formula & space group & functional & result \\
\hline
ordered TiGe$_{0.25}$Si$_{1.75}$ & I2$_{1}$2$_{1}$2$_{1}$, #24 & r2SCAN meta-GGA & C$_{v}$(50 K) 5.4 J/(mol K); C$_{v}$(100 K) 27.3 J/(mol K); C$_{v}$(200 K) 54.9 J/(mol K); C$_{v}$(298 K) 64.8 J/(mol K); C$_{v}$(600 K) 72.0 J/(mol K); C$_{v}$(1000 K) 73.8 J/(mol K) \\
ScCu2Zn9 & I41/amd & r2SCAN meta-GGA & E_above_hull 3 meV per atom; atomization energy per atom 2.29 eV atom⁻¹; total density of states (TDOS) at E$_{F}$ 0.24 per eV per atom; band value of the electronic specific heat coefficient 6.6 mJ/(mol K²); density 7.34 g/cm^3 \\